Computed values

formula & space group & case & theory & result \\
\hline
NbS$_2$H & - & 2D sheet, bilayer, 180° twist, S on top of Nb & HSE06+D3 & calculated band gap 2.7 eV \\
Sr$_2$Au$_6$GaSi & No. 166 & - & r2SCAN & mean Bader basin volume (Sr) 20.6 Å³; mean Bader basin volume (Au) 27.1 Å³; mean Bader basin volume (Ga) 13.9 Å³; mean Bader basin volume (Si) 10.3 Å³ \\